DFT results

Within r2SCAN, DyPdBi in F-43m is found to have an elastic shear modulus of 42.8 GPa, a modulus of elasticity of 111 GPa, a Poisson coefficient of 0.29, a mass density of 10.7 g/cm3, a bulk modulus B of 88.7 GPa and a universal elastic anisotropy index of 0.01.
PrTa3O9 in P21/m was studied in r2SCAN, where its elastic shear modulus equals 92.4 GPa, its modulus of elasticity equals 229 GPa, its Poisson coefficient equals 0.24, its mass density equals 8.13 g/cm3, its bulk modulus B equals 144 GPa and its universal elastic anisotropy index equals 0.62.
Ti3Zn2Al2 in Cmmm was studied in r2SCAN, where its elastic shear modulus equals 79.7 GPa, its modulus of elasticity equals 195 GPa, its Poisson coefficient equals 0.23, its mass density equals 5.01 g/cm3, its bulk modulus B equals 118 GPa and its universal elastic anisotropy index equals 0.32.
Within r2SCAN, Ho2Ni2Sn in P4/mbm is found to have an elastic shear modulus of 39.1 GPa, a modulus of elasticity of 103 GPa, a Poisson coefficient of 0.32, a mass density of 9.78 g/cm3, a bulk modulus B of 96.4 GPa and a universal elastic anisotropy index of 0.42.
Sc4Os6AlSi in P-3m1 was studied in r2SCAN, where its elastic shear modulus equals 50 GPa and its modulus of elasticity equals 138 GPa.
Ca3LaZn4 in P4/mmm was studied in r2SCAN, where its elastic shear modulus equals 26.3 GPa, its modulus of elasticity equals 64.7 GPa, its Poisson coefficient equals 0.23, its mass density equals 4.33 g/cm3, its bulk modulus B equals 39.9 GPa and its universal elastic anisotropy index equals 0.30.
PbSc2Te3Se in Pnma was studied in r2SCAN, where its elastic shear modulus equals 25 GPa and its modulus of elasticity equals 65 GPa.
Within r2SCAN+rVV10, V2Mo2O11 in R-3m is found to have an elastic shear modulus of 31.8 GPa, a modulus of elasticity of 82.3 GPa, a Poisson coefficient of 0.29, a mass density of 3.80 g/cm3, a bulk modulus B of 51.3 GPa and a universal elastic anisotropy index of 2.1.
Within r2SCAN, LaAgAu in Pmma is found to have an elastic shear modulus of 16.6 GPa, a modulus of elasticity of 46.0 GPa, a Poisson coefficient of 0.39, a mass density of 9.99 g/cm3, a bulk modulus B of 62.7 GPa and a universal elastic anisotropy index of 0.88.
Cr2NiRh5 in I4/mmm was studied in r2SCAN, where its elastic shear modulus equals 133 GPa, its modulus of elasticity equals 329 GPa, its Poisson coefficient equals 0.24, its mass density equals 10.6 g/cm3, its bulk modulus B equals 211 GPa and its universal elastic anisotropy index equals 0.50.
Within r2SCAN, TiCuGe2 in P4/nmm is found to have an elastic shear modulus of 76.3 GPa, a modulus of elasticity of 191 GPa, a Poisson coefficient of 0.25, a mass density of 7.17 g/cm3, a bulk modulus B of 126 GPa and a universal elastic anisotropy index of 0.26.
MnSeO4·H2O in C2/c was studied in r2SCAN+U, where its elastic shear modulus equals 18.6 GPa, its modulus of elasticity equals 48.6 GPa, its Poisson coefficient equals 0.31, its mass density equals 3.45 g/cm3, its bulk modulus B equals 37.7 GPa and its universal elastic anisotropy index equals 1.4. As measured, it has a density of 3.48 g/cm³ (kieserite type, X-ray density).
Within r2SCAN, La3Ru2 in R-3c is found to have an elastic shear modulus of 13.5 GPa, a modulus of elasticity of 36.6 GPa, a Poisson coefficient of 0.35, a mass density of 7.20 g/cm3, a bulk modulus B of 41.9 GPa and a universal elastic anisotropy index of 0.62.
Mg4Ag3Ge in R-3m was studied in r2SCAN, where its elastic shear modulus equals 23.4 GPa, its modulus of elasticity equals 62.8 GPa, its Poisson coefficient equals 0.34, its mass density equals 5.61 g/cm3, its bulk modulus B equals 66.8 GPa and its universal elastic anisotropy index equals 3.4.
Fe(SeO3)F in P21/c was studied in r2SCAN+U, where its elastic shear modulus equals 36.3 GPa, its modulus of elasticity equals 93.0 GPa, its Poisson coefficient equals 0.28, its mass density equals 4.32 g/cm3, its bulk modulus B equals 63.9 GPa and its universal elastic anisotropy index equals 0.79.
MoIr2Zn in P4/mmm was studied in r2SCAN, where its elastic shear modulus equals 137 GPa, its modulus of elasticity equals 350 GPa, its Poisson coefficient equals 0.28, its mass density equals 15.9 g/cm3, its bulk modulus B equals 264 GPa and its universal elastic anisotropy index equals 0.54.